Computed values

- Sn4Ag2Cu [C2/m, no. 12]: optPBE-vdW V/N 23.2 Å³ per atom
- W3B2 [Immm]: DFT-r2SCAN ε2 at 0.5 eV excluding the intraband (Drude) term 64, ε2 at 0.75 eV excluding the intraband (Drude) term 58, ε2 at 1 eV excluding the intraband (Drude) term 46, ε2 at 1.25 eV excluding the intraband (Drude) term 31, ε2 at 1.5 eV excluding the intraband (Drude) term 27, ε2 at 2 eV excluding the intraband (Drude) term 27
- Na3OCl [Pm-3m], (100) surface, ending in NaCl over Na2O, from the bulk band edges: DFT-HSE06 surface EA 1.04 eV
- Tl2MgCa [Fm-3m, no. 225]: DFT-PBEsol (remark: without LO-TO splitting) top zone-centre optical mode 163 cm⁻¹
- CrKGeS3 [P2_1/m, no. 11]: r²SCAN+SOC MCA constant 0.0030 MJ/m³, E_MAE 0.0026 meV per magnetic atom, magnetization due to electron spin 0.26 T
- Fe2CrS4 [Cm, no. 8]: vdW-DF-C09 (remark: doubtful: the cells may be in different spin or electronic states, so their differences needn't come from the stated change) density of states within about 0.2 eV of the Fermi energy 1.139 states/eV per atom
- Mn2Tl3Br8 [C2/m, no. 12]: r²SCAN+U+rVV10 product of resistivity and electron mean free path along the least favourable axis 388 ×10⁻¹⁶ Ω m², transport spin polarization Pt 100 %
- EuPdPb2 [Cmcm]: DFT-r2SCAN elastic modulus c11 95.8 GPa, elastic modulus c12 37.2 GPa, elastic modulus c13 56.7 GPa, elastic modulus c22 83.1 GPa, elastic modulus c23 39.8 GPa, elastic modulus c33 71.8 GPa